Formula; Space group; Method; Remark; Result
HgGaI4; P-1; rVV10; -; "unit-cell volume (12 atoms) 463.8 Å³; volume per atom 38.65 Å³"
CaFe2Si2; Fmmm; PET-OMat-S (machine-learned potential); doubtful: it relaxed to a cell whose proportions differ from the given one's by over 8%; "unit-cell volume (Z = 4) 307.7 Å³; volume per atom 15.39 Å³"